First-principles data

rhombohedral Sr3(BO3)2 (strontium orthoborate) (R-3c) / PBEsol, at the ground state's structure / estimated depth of Ce³⁺'s 5d level below the conduction band 0.91 eV